{"formula": "rhombohedral Y4AgBiS8", "sg": "R3m", "case": "at 300 K", "xc": "r2SCAN+rVV10", "median free path (heat carriers) [nm]": 55, "median speed (heat carriers) [km/s]": 1.8, "median lifetime (heat carriers) [ps]": 20}
{"formula": "rhombohedral AgSn2Te4", "sg": "R-3m", "xc": "r2SCAN+rVV10", "band centre from the Fermi level (filled shells, Te 5s) [eV]": -11.11, "electrons per atom (filled shells, Te 5p)": 4.3, "band centre from the Fermi level (filled shells, Te 5p) [eV]": -2.62}
{"formula": "orthorhombic Na3Br2Cl", "sg": "Immm", "xc": "r2SCAN+rVV10", "volume [Å³ per atom]": 24.3}
{"formula": "monoclinic Na2BeB2O5", "sg": "C2/c", "case": "O vacancy (V_{O}), site 8f at 0.16 0.33 0.66", "xc": "DD-RSH-CAM", "remark": "further charges may be stable", "transition level above valence band (+2/+1) [eV]": 4.78, "transition level below conduction band (+2/+1) [eV]": 4.86, "transition level above valence band (+1/0) [eV]": 5.56, "transition level below conduction band (+1/0) [eV]": 4.08}
{"formula": "trigonal BaMg2Sb2(0001)/cubic YN(100)", "xc": "r2SCAN+rVV10", "work of separation [J/m²]": 0.839, "shortest distance across [Å]": 2.16, "interface dipole [eV]": 0.965}
{"formula": "trigonal ordered Mg0.2Zn0.8Te", "sg": "P3m1", "case": "Sb-for-Te substitution (Sb_{Te})", "xc": "the study of a defect (r2SCAN+rVV10, along one configuration coordinate)", "width of the defect's emission band at half its height, at 300 K [eV]": 0.34, "defect's Huang-Rhys factor": 18.0}
{"formula": "monoclinic Rb2PbTh2Te6", "sg": "C2/m", "xc": "r2SCAN+rVV10", "electrons per atom (filled shells, Rb 4p)": 6.0, "band centre from the valence band top (filled shells, Rb 4p) [eV]": -10.81, "electrons per atom (filled shells, Pb 6s)": 2.0, "band centre from the valence band top (filled shells, Pb 6s) [eV]": -6.86, "electrons per atom (filled shells, Pb 6p)": 1.7, "electrons per atom (filled shells, Th 6d)": 2.4}
{"formula": "orthorhombic MgCuP", "sg": "Pnma", "case": "Cu-on-Mg antisite (Cu_{Mg})", "xc": "HSE", "transition level above valence band (0/-1) [eV]": 0.01, "transition level below conduction band (0/-1) [eV]": 0.48}
{"formula": "α-KrF2", "sg": "I4/mmm", "case": "at 4 GPa", "xc": "HSE06+D3", "calculated smallest direct gap [eV]": 5.355}
{"formula": "tetragonal double perovskite Sr2CdWO6", "xc": "r²SCAN", "field gradient Vzz (W) [×10²¹ V/m²]": 4.67, "field gradient's asymmetry (W)": 0.00}
{"formula": "cubic HfNiZnAl", "sg": "F-43m", "xc": "r²SCAN", "energy of formation [eV per atom]": -0.43}
{"formula": "orthorhombic Pd2AuAs6", "sg": "Pca21", "xc": "r²SCAN", "bulk modulus [GPa]": 115}
{"formula": "orthorhombic PdGeO3", "sg": "Pmma", "xc": "r²SCAN", "net moment [μB per atom]": 0.00}
{"formula": "rhombohedral NaSn2(AsO4)3", "sg": "R-3c", "xc": "r²SCAN", "electron density of states mass [m_e]": 0.35, "effective density of conduction states at 300 K [per cm³]": 5.3e+18, "distance to the next conduction band [eV]": 1.76, "hole mass [m_e]": 2.3, "hole density of states mass [m_e]": 2.6, "effective density of valence states at 300 K [per cm³]": 1e+20}
{"formula": "K3ScH6", "sg": "C2/m", "xc": "HSE", "mean distance from H to its nearest neighbour [Å]": 1.992}
{"formula": "TaNb3Ga2", "sg": "Cmmm", "xc": "r²SCAN", "resistivity times mean free path along worst axis [×10⁻¹⁶ Ω m²]": 18.1}